DFT results

crystal, space group, system, theory, remark, result
V17NbTi10S48, #12, -, HSE06, -, calculated band gap 0.53 eV
BaNiNpO6, C2, -, r²SCAN+U, -, distance to the next valence band of its spin 0.07 eV
PtHf2As, #11, -, r²SCAN, -, interband ε2 (3 eV) 15; interband ε2 (5 eV) 11
TaZrBiO6, #163, -, r²SCAN, -, energy above hull 77 meV/atom; cohesive energy 6.45 eV/atom; density 7.71 g/cm³; formation energy with spin-orbit coupling -2.726 eV/atom
Hf2InGa, P4/mmm, -, PBEsol, -, lowest optical phonon at the zone centre (negative if imaginary) 79.79 cm⁻¹
Re4BaB4, #86, -, r²SCAN, -, density 12.64 g/cm³; energy above competing phases 192 meV/atom; cohesive energy 6.46 eV/atom; states at Fermi level 0.49 per eV per atom
InAsS, P21/m, holes, HSE06 + spin-orbit coupling, -, highest power factor over relaxation time (900 K) 14 ×10¹⁰ W/(m K² s)
spurrite (Ca5Si2O11C), -, "B-for-Si substitution (B_Si), site 4e at 0.44 0.22 0.37", r²SCAN with HSE06 band edges, -, unpaired electrons (charge +1) 0.00; unpaired electrons (charge 0) 1; unpaired electrons (charge -1) 0.00
B4CO4, I-4, at 10 GPa, PET-OMAD-S (machine-learned potential), -, mean lattice thermal conductivity at 300 K 188.1 W/(m K); lattice thermal conductivity across the c axis at 300 K 194.6 W/(m K); lattice thermal conductivity along the c axis at 300 K 175.1 W/(m K); mean lattice thermal conductivity at 300 K with a single isotope of each element 203.5 W/(m K)
HfScB4, #191, -, r²SCAN, -, shear modulus 232 GPa; Young's modulus 516 GPa; Poisson ratio 0.12; density 7.41 g/cm³; hydrostatic bulk modulus 222 GPa; universal anisotropy index 0.10
Be2SiS4, #121, -, r²SCAN, -, density 2.42 g/cm³; cohesive energy 4.42 eV/atom
V3O5F, #6, -, r²SCAN+U, -, bulk modulus 203 GPa
MoHf3CN3, #221, -, MACE-MPA-0 (machine-learned potential), -, lowest optical phonon at the zone centre (negative if imaginary) 59.00 cm⁻¹
ZnCu3Ir, #11, -, r²SCAN, -, plasma frequency 4.52 eV; rms Fermi velocity 5.02 ×10⁵ m/s; resistivity times mean free path 12.7 ×10⁻¹⁶ Ω m²; lowest plasma frequency 4.29 eV; highest plasma frequency 4.80 eV; resistivity times mean free path along best axis 11.7 ×10⁻¹⁶ Ω m²
a-Zn0.78Zr0.13Ge0.09O1.22, -, -, r²SCAN+rVV10, a learned potential made the glass, density 5.491 g/cm³; Young's modulus 98.849 GPa; mean coordination of the cations 4.507; mean bond length 1.993 Å; formation energy -1.955 eV/atom
Ga2AuSc8, #12, -, r²SCAN, -, states at the Fermi level 0.71 per eV per atom
ordered Hg0.5Zn0.5Se, #33, -, r²SCAN+rVV10 and r²SCAN, -, elastic constant (C44) 16.6 GPa; elastic constant (C55) 16.1 GPa; elastic constant (C66) 18.7 GPa
Ca6Ni5O15, P21, -, r²SCAN+U, -, nearest neighbours (Ni–O) 1.85 Å; nearest neighbours (Ca–O) 2.28 Å
BiSb3Te6, Cm, "Bi vacancy, in the growth that favours it most", r²SCAN+rVV10 with HSE06 band edges, -, formation energy with Fermi level at valence band top (charge +1) 1.25 eV; formation energy with Fermi level at valence band top (charge 0) 0.98 eV; formation energy with Fermi level at valence band top (charge -1) 0.98 eV; formation energy with Fermi level at valence band top (charge -2) 0.99 eV; formation energy with Fermi level at valence band top (charge -3) 1.00 eV
SnOHBr, #12, -, r²SCAN+rVV10, -, net moment 0.00 μB/atom
Th2Ni17-type Co17Yb2, -, -, r²SCAN, -, calculated band gap 0.00 eV
Sn2(PO4)Cl, Ama2, -, r²SCAN, -, strongest Raman line 60 cm-1; strongest Raman line percent of area 44; strongest Raman line efficiency 650 ×10⁻⁹ per cm per sr; total Raman efficiency 1500 ×10⁻⁹ per cm per sr; mean electronic permittivity 4.10
NaAgRuCl6, P-31c, -, r²SCAN, -, mean electron mass 2.20 m_e
Ca8Sb5Te, #82, -, BEEF-vdW, -, density of states within about 0.4 eV of the Fermi level 0.490 states/eV per atom